According to r2SCAN, hexagonal Zr4Ti3 in P63/m, #176 has a volume of 20.8 Å³ per atom. According to r2SCAN+rVV10, tetragonal Zr3GeO8 in I-42m, #121 has a shear modulus of 69 GPa and a Young's modulus of 189 GPa. According to r2SCAN, AlB2-type tantalum diboride (at 300 K) (remark: metallic, and in good metals electrons carry most of the heat; the lattice part leaves out scattering by electrons, so may be too high) has an electronic thermal conductivity by Wiedemann Franz at 300 K of 62 W/(m K), a lattice thermal conductivity (a) of 56 W/(m K), a lattice thermal conductivity (b) of 56 W/(m K) and a lattice thermal conductivity (c) of 39 W/(m K). In experiments on it, the thermal conductivity is 10.9 W/(m K) (AlB2 type) and the thermal conductivity is 10.9 W/(m K) (highest literature value, may be lowered by porosity and impurities). According to r2SCAN, monoclinic Ba2NdAlO5 in P21, #4 (at 300 K) has a lattice thermal conductivity (a) of 0.96 W/(m K), a lattice thermal conductivity (b) of 1.0 W/(m K) and a lattice thermal conductivity (c) of 0.91 W/(m K). At the r2SCAN+rVV10 level, rhombohedral Sr2PtGa in R3m, #160 shows a field gradient Vzz (Ga) of 11.4 ×10²¹ V/m², a field gradient's asymmetry (Ga) of 0.00, a quadrupole coupling size (Ga) of 47.3 MHz and a highest NQR line (Ga) of 23.6 MHz. At the r2SCAN with spin–orbit coupling level, orthorhombic LaMg2Co in Cmcm, #63 shows an orbital moments (spins along a, Co) of 0.071 μB. At the r2SCAN+U shifted to the HSE06 gap level, trigonal PrCoIrO6 in P312, #149 shows a refractive index at long wavelengths of 2.60, an electronic permittivity of 6.75, a refractive index at 589 nm of 3.17, a birefringence at long wavelengths of 0.117, a birefringence at 589 nm of 0.319 and an onset of direct absorption at 1 per μm of 1.92 eV. According to r2SCAN, tetragonal SmOsSi3 in I4mm, #107 (remark: metallic, and in good metals electrons carry most of the heat) has a bulk over shear modulus of 1.98, a longitudinal sound speed of 5.25 km/s, a transverse sound speed of 2.88 km/s, a mean sound speed of 3.21 km/s, a Debye temperature of 368 K and a minimum lattice thermal conductivity of 0.91 W/(m K). According to AM05, rhombohedral Ge5STe4 in R-3m, #166 has a volume of 24.3 Å³ per atom. At the r2SCAN level, orthorhombic LaHfCo6B4 in Pmmm, #47 shows a field gradient Vzz (La) of 47.0 ×10²¹ V/m², a field gradient's asymmetry (La) of 0.04, a quadrupole coupling size (La) of 234 MHz, a highest NQR line (La) of 50.2 MHz, a field gradient Vzz (Hf) of -4.00 ×10²¹ V/m² and a field gradient's asymmetry (Hf) of 0.28. According to r2SCAN, WP in I41md has a magnetic moment of 0.00 μB per atom. At the r2SCAN level, orthorhombic PdIn2 in Fddd, #70 shows an electrons per atom (filled shells, Pd 4d) of 9.3, a band centre from the Fermi level (filled shells, Pd 4d) of -3.48 eV, an electrons per atom (filled shells, In 5s) of 1.2, a band centre from the Fermi level (filled shells, In 5s) of -5.31 eV, an electrons per atom (filled shells, In 5p) of 1.9 and a band centre from the Fermi level (filled shells, In 5p) of -3.57 eV. At the r2SCAN+rVV10 level, trigonal W2MoS6 in P3m1, #156 shows an energy above hull of 8 meV/atom, a cohesive energy of 5.52 eV/atom, a density of 6.49 g/cm³ and a formation energy with spin-orbit coupling of -0.916 eV/atom. According to r2SCAN, Ag5Mn4Ga5CrTe15 in Cm (temperature: 300) (remark: without scattering by electrons or spins) has a lattice thermal conductivity in its best direction at 300 K by the Boltzmann equation in r2SCAN of 1.30 W/(m K), a mean lattice thermal conductivity with one isotope of each element at 300 K by the Boltzmann equation in r2SCAN of 1.27 W/(m K), a lattice thermal conductivity along a at 300 K by the Boltzmann equation in r2SCAN of 1.29 W/(m K), a lattice thermal conductivity along b at 300 K by the Boltzmann equation in r2SCAN of 1.22 W/(m K) and a lattice thermal conductivity along c at 300 K by the Boltzmann equation in r2SCAN of 1.27 W/(m K). At the r2SCAN level, hexagonal MoCrIr6 in P-6m2, #187 shows a log moment slope with log volume of 2.75 and a hydrostatic bulk modulus of 335 GPa. According to r2SCAN+U+rVV10, tetragonal Zn2VO(PO4)2 in I4cm, #108 has a shear modulus of 24 GPa and a Young's modulus of 64 GPa.